DFT results

Ca3Sc2Ti3O12 (Ia-3d, #230) / r²SCAN / formation enthalpy: -3.55 eV per atom
SrCaV2O6 (Pmc2_1, #26) / HSE06 / maximum absolute site-projected moment within V spheres: 0.76 μB
SiCl4 (I-42m, #121), lattice fixed to that of SiBr4 / HSE06+D3 / computed direct band gap: 7.388 eV
MnGaSi (Pnma, #62) / MACE-MPA-0 (machine-learned potential) (remark: without LO-TO splitting) / top zone-centre optical mode: 346 1/cm
Ba4Sb6O19 (I23), W on Sb's site / HSE06 (remark: further charges may be stable) / (0/+1) level relative to the valence band maximum: 2.03 eV / (0/+1) level's depth below the conduction band minimum: 0.75 eV
RbKS2 (P-62m, #189) / r2SCAN+rVV10 / crystallographic density Dx: 2.46 g/cc / formation energy ΔEcp relative to the most competing phases: -3 meV/atom / cohesive energy: 3.09 eV per atom
HfZr2Bi3 (Cmcm, #63), (010) slab / r²SCAN / surface energy per unit area: 0.65 J/m²
NaNiIO6 (P312, #149) / r²SCAN (remark: signs depend on the cell's orientation) / EO coefficient r22: -0.93 pm/V / EO coefficient r41: 0.05 pm/V
RuIr2B2 (P6_3/mmc, #194) / r²SCAN / formation enthalpy: -0.23 eV per atom
K2Ba7(O2)8 (P-1, #2) / HSE06 / net spin moment: 0.00 μB per atom
cubic AlAs(110)/cubic ZrO2(110) heterointerface / r2SCAN+rVV10 with HSE06 band edges / valence band offset of AlAs with respect to ZrO2: 3.16 eV / conduction band offset of AlAs with respect to ZrO2: 0.14 eV
Sr4Ga3Si (Pmm2, #25) / r²SCAN / elastic shear modulus: 22.1 GPa / Young's modulus: 54.7 GPa / Poisson ratio: 0.24 / crystallographic density Dx: 4.02 g/cc / B: 34.6 GPa / universal anisotropy index A^U: 0.68
Sr-åkermanite (Sr2MgSi2O7) (P-42_1m, #113) / r²SCAN / maximum e33 over all directions: 0.02 C/m² / largest longitudinal piezoelectric charge coefficient: 0.1 pC/N / highest shear-mode piezoelectric charge coefficient: 2.6 pC/N / absolute value of the hydrostatic piezoelectric charge coefficient: 0.0 pC/N / maximum longitudinal piezoelectric voltage coefficient g33*: 1.0 mV m/N / highest thickness coupling coefficient k_t²: 0.0 %
In2TeO6 (P321, #150), tellurium-on-indium antisite (Te(In)), Wyckoff 3f, x = 0.71, y = 0, z = 0.5 / HSE06 / (+1/+3) level relative to the valence band maximum: 1.84 eV / (+1/+3) level's depth below the conduction band minimum: 1.25 eV
CuGaTe2 (P3m1, #156), electrons as charge carriers / r2SCAN+SOC (remark: The undoped crystal's own electrons and holes change the coefficient by 10 μV/K or more up to 10²⁰ per cm³ at 300 K, up to 10²¹ at 600 K and up to 10²¹ at 900 K, and the second set's often at heavier doping and lower temperature too. Those values hang on the overlap, and on giving electrons and holes the same relaxation time. r2SCAN can close a real gap) / S (600 K, doping 1e+18 cm⁻³): -72 uV/K / S (600 K, doping 1e+19 cm⁻³): -73 uV/K / S (600 K, doping 1e+20 cm⁻³): -82 uV/K / S (600 K, doping 1e+21 cm⁻³): -88 uV/K
C8H16 (P21/c) / r2SCAN+rVV10 shifted to the HSE06 gap / long-wavelength refractive index: 1.60 / clamped-ion dielectric permittivity ε(∞): 2.55 / n(589 nm): 1.61 / long-wavelength Δn: 0.016 / birefringence at a wavelength of 589 nm: 0.017 / νd: 68
Ba4SrF10 (I4/m, #87), (312) slab, Ba4SrF10 termination above Ba4SrF10, from the bulk band edges / r²SCAN / surface ionization energy: 7.18 eV
Na2ReH9 (Pnma, #62) / r²SCAN / E_above_hull: 0.0 meV/atom / cohesive energy: 2.83 eV per atom / crystallographic density Dx: 3.65 g/cc / SOC-corrected formation energy: -0.268 eV per atom
hexagonal BaAgSb(11-20) covered by tetragonal CuAl2(110), coincidence cell 3 / r2SCAN+rVV10 / shortest film–substrate distance: 2.55 Å / interface dipole: 1.03 eV
SrCuScSe2S (Cmcm, #63), cobalt dopant on a scandium site (Co(Sc)), in the growth regime where the defect forms most readily / r2SCAN with HSE06 band edges / defect formation enthalpy with the Fermi energy at midgap: 0.87 eV
Y6WO12 (R-3), -1% uniaxial strain along [0001] / PBEsol (remark: doubtful) / effective mass of electrons: 5.40 m_0
Sc3Rh2Si4 (C2/m, #12) / r²SCAN / Sc 3d PDOS per atom integrated over occupied states: 1.9 / occupied Sc 3d band center relative to the Fermi level: -2.29 eV / Rh 4d PDOS per atom integrated over occupied states: 8.4 / occupied Rh 4d band center relative to the Fermi level: -3.49 eV / Si 3p PDOS per atom integrated over occupied states: 3.0 / occupied Si 3p band center relative to the Fermi level: -3.69 eV
CaLa2PbO6 (R-3, #148) / r²SCAN / cell volume per atom: 15.5 Å^3/atom
ZnInSe2 (P3m1, #156) / r²SCAN / cell volume per atom: 27.3 Å^3/atom
SrCa4Co2N4 (P4/ncc, #130) / r²SCAN / conduction-band effective mass parallel to the ab plane: 1.3 m_0 / conduction-band effective mass along c: 2.2 m_0
Ca2Pt7AlP3 (I-4m2) / r²SCAN (remark: metallic, and in good metals electrons carry most of the heat) / K/G: 2.95 / compressional wave velocity: 4.50 km s⁻¹ / vt: 2.17 km s⁻¹ / average speed of sound: 2.44 km s⁻¹ / Debye temperature TD: 285 K / lower limit of lattice thermal conductivity: 0.75 W/(m·K)
Sr2Pd3AgSn4 (P-4m2) / r²SCAN / Sn 5p PDOS per atom integrated over occupied states: 3.0 / occupied Sn 5p band center relative to the Fermi level: -2.63 eV
CsHg3F9 (P6/mmm, #191) / r²SCAN / computed band gap in the presence of spin-orbit coupling: 0.00 eV
Ba5Pb3 (I4/mcm) / r²SCAN / elastic shear modulus: 13.6 GPa / Young's modulus: 33.5 GPa / Poisson ratio: 0.23 / crystallographic density Dx: 5.99 g/cc / B: 20.6 GPa / universal anisotropy index A^U: 0.36
RbAu(N3)4 (C2/c) / r²SCAN / computed band gap: 1.76 eV
ullmannite-type IrSbSe, 300 K / r²SCAN / median mean free path of heat carriers: 140 nm / thermal-conductivity-weighted median phonon group velocity: 2.6 km s⁻¹ / median relaxation time τ of the heat carriers: 38 ps
half-Heusler MnPtSn / r²SCAN / wavelength of the dip in reflectivity: 600 nm / minimum reflectance of the dip: 22 %